| formula | space group | functional | result |
|---|---|---|---|
| ordered W<sub>0.25</sub>Mo<sub>0.75</sub>S<sub>2</sub> | No. 44 | MACE-MPA-0+D3(BJ) (machine-learned potential) | cell volume V (24 atoms) 428.7 Å³; volume per atom 17.86 Å³ |
| AlGaN<sub>2</sub> | No. 123 | PBE+D3 | cell volume V 35.99 Å³; number of formula units Z 1 |
| CdTa<sub>3</sub>B<sub>8</sub> | No. 191 | GGA-PBEsol | unit cell volume 117.2 Å³; number of atoms in the cell 12; volume per atom 9.768 Å³ |
| GaAlAsBi | No. 156 | PET-OMAD-S (machine-learned potential) | unit cell volume 107.7 Å³; number of formula units Z 1 |
| Mg<sub>2</sub>ZnO<sub>3</sub> | No. 164 | r²SCAN | unit cell volume 56.64 Å³; number of formula units Z 1 |
| Ca<sub>16</sub>Al<sub>24</sub>Cr<sub>3</sub>SbO<sub>64</sub> | No. 82 | r²SCAN | conventional cell volume 3212 Å³; number of atoms in the cell 216 |
| Ba<sub>2</sub>ZnHg<sub>3</sub>Al<sub>2</sub>Ge<sub>2</sub> | No. 5 | PET-OMat-S (machine-learned potential) | cell volume (20 atoms) 506.5 Å³ |
| HfPtNiIn | No. 216 | SOGGA | cell volume (Z = 4) 258.4 Å³ |
| HfSnGeSi<sub>3</sub>N<sub>8</sub> | No. 6 | GGA-PBE | unit cell volume (14 atoms) 180.3 Å³ |
| ScV<sub>3</sub>O<sub>9</sub> | No. 15 | r²SCAN | conventional cell volume (52 atoms) 854.9 Å³ |
| Sn<sub>3</sub>Pb<sub>2</sub>Si<sub>3</sub> | No. 156 | r²SCAN | volume of the unit cell 244.1 Å³; number of formula units Z 1 |
| BaSrGa2Al2 | P4mm | GGA-PBEsol | unit cell volume 153.2 Å³; number of formula units Z 1; volume per atom 25.53 Å³ |